Computed values

According to r2SCAN, DyGa (Cmcm) has an E_hull of 0.0 meV atom⁻¹, a total density of states (TDOS) at EF of 0.55 per eV per atom, an unenhanced Sommerfeld coefficient γ of 2.60 mJ/(mol K²), a density of 8.16 g/cc and a total moment (4f moments not included) of 0.24 μB per formula unit.
At the r2SCAN level, RhIr3 (I4/mmm) shows an E_hull of 2 meV atom⁻¹, a crystal binding energy relative to isolated atoms of 6.72 eV per atom, a total density of states (TDOS) at EF of 0.92 per eV per atom, an unenhanced Sommerfeld coefficient γ of 8.68 mJ/(mol K²), a density of 20.06 g/cc and a ΔHf (incl. SOC) of -0.030 eV per atom.
According to r2SCAN, Ba2PdPt3Al4 (P-4m2) has an E_hull of 60 meV atom⁻¹, a crystal binding energy relative to isolated atoms of 4.87 eV per atom, a total density of states (TDOS) at EF of 0.53 per eV per atom, an unenhanced Sommerfeld coefficient γ of 12.5 mJ/(mol K²), a density of 8.47 g/cc and a ΔHf (incl. SOC) of -0.897 eV per atom.
According to r2SCAN, FeNi12Zn3 (P4/mmm) has an E_hull of 14 meV atom⁻¹, a crystal binding energy relative to isolated atoms of 4.17 eV per atom, a total density of states (TDOS) at EF of 0.64 per eV per atom, an unenhanced Sommerfeld coefficient γ of 24.3 mJ/(mol K²) and a density of 9.05 g/cc.
According to r2SCAN, YTaCo2 (P4/mmm) has an E_hull of 27 meV atom⁻¹, a crystal binding energy relative to isolated atoms of 5.52 eV per atom, a total density of states (TDOS) at EF of 0.47 per eV per atom, an unenhanced Sommerfeld coefficient γ of 4.44 mJ/(mol K²), a density of 9.64 g/cc and a ΔHf (incl. SOC) of -0.140 eV per atom.
According to r2SCAN, Pd5InAl2 (I4/mmm) has an E_hull of 2 meV atom⁻¹, a crystal binding energy relative to isolated atoms of 4.52 eV per atom, a total density of states (TDOS) at EF of 0.36 per eV per atom, an unenhanced Sommerfeld coefficient γ of 6.72 mJ/(mol K²) and a density of 9.65 g/cc.
At the r2SCAN+rVV10 level, BaSr3Pd (Cmmm) shows an E_hull of 5 meV atom⁻¹, a crystal binding energy relative to isolated atoms of 2.77 eV per atom, a total density of states (TDOS) at EF of 0.65 per eV per atom, an unenhanced Sommerfeld coefficient γ of 7.65 mJ/(mol K²) and a density of 3.60 g/cc.
When GeSb4Te4 (trigonal) is measured, the density is 6.507 g/cm³ (calculated from X-ray cell). According to r2SCAN+rVV10, GeSb4Te4 (P-3m1) has an E_hull of 23 meV atom⁻¹, a crystal binding energy relative to isolated atoms of 2.88 eV per atom, a total density of states (TDOS) at EF of 0.03 per eV per atom, an unenhanced Sommerfeld coefficient γ of 0.72 mJ/(mol K²), a density of 6.40 g/cc and a ΔHf (incl. SOC) of -0.068 eV per atom.
At the r2SCAN level, VCr2Pt9 (P4/mmm) shows an E_hull of 2 meV atom⁻¹, a crystal binding energy relative to isolated atoms of 5.64 eV per atom, a total density of states (TDOS) at EF of 1.18 per eV per atom, an unenhanced Sommerfeld coefficient γ of 33.5 mJ/(mol K²), a density of 17.88 g/cc and a ΔHf (incl. SOC) of -0.394 eV per atom.
According to r2SCAN, Fe7Ni (I4/mmm) has an E_hull of 1 meV atom⁻¹, a crystal binding energy relative to isolated atoms of 4.71 eV per atom, a total density of states (TDOS) at EF of 0.35 per eV per atom, an unenhanced Sommerfeld coefficient γ of 6.48 mJ/(mol K²) and a density of 8.03 g/cc.
At the r2SCAN level, La2PtAg3 (Pmm2) shows an E_hull of 70 meV atom⁻¹, a crystal binding energy relative to isolated atoms of 4.22 eV per atom, a total density of states (TDOS) at EF of 0.75 per eV per atom, an unenhanced Sommerfeld coefficient γ of 10.56 mJ/(mol K²), a density of 9.08 g/cc and a ΔHf (incl. SOC) of -0.521 eV per atom.
At the r2SCAN+rVV10 level, Sr3Pd4Bi4 (Immm) shows an E_hull of 41 meV atom⁻¹, a crystal binding energy relative to isolated atoms of 3.78 eV per atom, a total density of states (TDOS) at EF of 0.47 per eV per atom, an unenhanced Sommerfeld coefficient γ of 12.1 mJ/(mol K²), a density of 8.50 g/cc and a ΔHf (incl. SOC) of -0.674 eV per atom.